Calculated properties

compound  symmetry  system  method  result
HfS2  P63/mmc  cerium dopant on a hafnium site (Ce_Hf)  r2SCAN+rVV10 with HSE06 band edges  acceptor ionization energy (-/0) 1.59 eV; charge-state transition level (-/0) under the CBM 0.29 eV
Ni2TiMgSb2  I-42d  -  DFT (r2SCAN)  magnitude of CQ(Ti) 1.77 MHz; highest pure quadrupole resonance frequency of titanium 0.380 MHz; nickel electric field gradient (Vzz) 2.90 ×10²¹ V/m²; (Vxx − Vyy)/Vzz at the Ni site 0.65; magnitude of CQ(Ni) 11.3 MHz; highest pure quadrupole resonance frequency of nickel 6.06 MHz
Zn3RhZr2  R-3m  -  DFT (r2SCAN)  smallest zinc–zinc separation d_min 2.58 Å; dNN(Rh–Zn) 2.60 Å; dNN(Zr–Rh) 3.02 Å
Al5Ta2Ge5  Cmcm  -  DFT (r2SCAN)  tantalum electric field gradient (Vzz) -27.3 ×10²¹ V/m²; (Vxx − Vyy)/Vzz at the Ta site 0.36; magnitude of CQ(Ta) 2091 MHz; highest pure quadrupole resonance frequency of tantalum 442 MHz